DFT results

Within r²SCAN, the (101) facet of LaNi2Sn2 (I4/mmm, tetragonal) (outermost layer La, subsurface Ni) is found to have a work function of 2.38 eV.
The (10-11) surface of 3R-AgNiO2 (R-3m) (ending in half a plane of O over Ag) was studied in r²SCAN, where its work function equals 5.55 eV.
The (101) facet of SrCaPd2Zn (Imm2, orthorhombic) (outermost layer Zn, subsurface Ca) was studied in r²SCAN, where its work function equals 3.17 eV.
The (0001) facet of Tc3N (P63/mmc, hexagonal) was studied in r²SCAN, where its work function equals 5.61 eV.
Within r²SCAN, the (10-11) facet of D019 Ni3In (outermost layer 2 Ni, subsurface NiIn) is found to have a work function of 4.33 eV.
The (100) facet of LaPtRhGe2 (P4/nmm, tetragonal) (8.5 Å thick film) was studied in LDA, where its work function equals 4.29 eV.
The (001) facet of Ti2MoC3 (Pnma, orthorhombic) (13.7 Å thick film) was studied in HSEsol, where its work function equals 4.25 eV.
The (21-31) facet of Ca3TaO6 (R-3, rhombohedral) (outermost layer O, subsurface O and CaO2) was studied in r²SCAN, where its work function equals 4.27 eV.
Within r²SCAN, the (101) surface of Cu2TiS4 (Imma) (ending in half a plane of S over Cu) is found to have a work function of 5.80 eV.
Within r²SCAN, the (0001) surface of U2Ti (P6/mmm) (ending in Ti over 2 U) is found to have a work function of 3.35 eV.
The (001) facet of ZrNiGe (Pnma, orthorhombic) (outermost layer Ni, subsurface Ge) was studied in r²SCAN, where its work function equals 4.40 eV.
Within PBEsol, the (10-11) facet of Pt2ZrAl (P63/mmc, hexagonal) is found to have a work function of 3.77 eV.
Within r²SCAN, the (011) surface of MnGa6 (P21/m) is found to have a work function of 4.26 eV.
The (10-10) facet of K2Hg7 (P-3m1, trigonal) (outermost layer a half layer of Hg, subsurface 2 Hg) was studied in r²SCAN, where its work function equals 3.44 eV.
Within r²SCAN, the (101) facet of Sc2B3C (Fmmm, orthorhombic) is found to have a work function of 3.52 eV.
Within r²SCAN, the (001) surface of Ba9In4 (I4/m) (ending in Ba9In4 over Ba9In4) is found to have a work function of 2.53 eV.
The (100) surface of AuCu5 (Cmmm) (11.0 Å film) was studied in HSE06, where its work function equals 4.53 eV.
Within r²SCAN, the (210) facet of Ba3In (Pnma, orthorhombic) is found to have a work function of 2.26 eV.
The (110) facet of NiPt4 (I4/m, tetragonal) (outermost layer Pt, subsurface Pt and Pt) was studied in r²SCAN, where its work function equals 5.22 eV.
The (10-11) facet of Nb2RhAl3 (P63/mmc, hexagonal) (outermost layer a half layer of Rh, subsurface 2 Al) was studied in r²SCAN, where its work function equals 4.32 eV.
Within PBEsol, the (11-20) facet of Sc3O (P6322, hexagonal) (8.4 Å thick film) is found to have a work function of 3.00 eV.
Within r²SCAN, the (11-20) surface of Ho2In (P63/mmc) (ending in Ho2In over Ho2In) is found to have a work function of 3.43 eV.
Within HSE06, the (001) surface of ZrTi4 (I4/m) (8.3 Å film) is found to have a work function of 3.87 eV.
Within r²SCAN, the (100) surface of Nd2ThSi4 (Immm) is found to have a work function of 3.12 eV.